DFT results

Task: estimate the r2SCAN result for orthorhombic CaMnPa2O8 (space group Cmmm).
Answer: ΔE_f -3.23 eV atom⁻¹

Task: estimate the r2SCAN result for tetragonal Ti4Ta5Zn4Sn6Ge2 (space group P4/mbm).
Answer: ΔE_f -0.14 eV atom⁻¹

Q: What does BEEF-vdW give for monoclinic MoTa2SnSe8 (space group P2/m) (remark: doubtful: it includes the strain energy of another functional's geometry)?
A: The ΔE_f is -0.57 eV atom⁻¹.

Q: What does revTPSS give for monoclinic Sc4Si5Ge3 (space group Cm) (remark: doubtful: it includes the strain energy of another functional's geometry)?
A: The ΔE_f is -0.65 eV atom⁻¹.